[rev-vdW-DF2] trigonal hafnium(IV) telluride in P-3m1: unit-cell volume (3 atoms) = 92.67 Å³
[r2SCAN+rVV10] monoclinic ZnRu2(NH3)6Br7 in P21/m: unit cell volume (Z = 2) = 913.2 Å³, volume per atom = 13.43 Å³
[r2SCAN] MoO3 in P6/mmm: unit cell volume = 178.6 Å³, number of formula units Z = 3
[r2SCAN+rVV10] rhombohedral In2SeS in R3m: volume of the unit cell (hexagonal axes, 12 atoms) = 334.9 Å³
[LDA] Sc3In2AlN6 in P-3m1: volume of the unit cell (Z = 1) = 131.2 Å³
[r2SCAN] hexagonal diyttrium dioxide sulfide: unit cell volume = 81.92 Å³, number of formula units Z = 1
[r2SCAN+rVV10] monoclinic Tl3Tm2SbS6 in C2/m: cell volume (24 atoms) = 603.1 Å³
[PET-OMat-S (machine-learned potential)] tetragonal MnFe4 in I4/mmm: volume of the conventional unit cell = 110.8 Å³, number of formula units Z = 2
[r2SCAN+rVV10] Han purple (BaCuSi2O6) in I4/mmm: unit cell volume (Z = 4) = 546.8 Å³
[MACE-MPA-0 (machine-learned potential)] cubic hafnium oxysulfide in P213: cell volume = 183.5 Å³, number of atoms in the cell = 12
[r2SCAN] hexagonal HfTa6Sn6 in P6/mmm: volume of the conventional unit cell = 269.1 Å³, number of formula units Z = 1
[PET-MAD-S 1.6 (machine-learned potential)] cubic NaTlGeF6 in F-43m: conventional cell volume = 565.4 Å³, number of atoms in the cell = 36
[r2SCAN+rVV10] hexagonal Ba2Mn2Bi2O in P63/mmc: cell volume = 396.6 Å³, number of formula units Z = 2
[PBEsol] orthorhombic bismuth oxysulphide in Pnnm: conventional cell volume (Z = 2) = 173.8 Å³
[r2SCAN] double perovskite strontium copper tellurate: conventional cell volume = 251.0 Å³, number of atoms in the cell = 20
[SOGGA] rhombohedral SrNiPdSi in R3m: volume of the unit cell (hexagonal axes, 12 atoms) = 230.9 Å³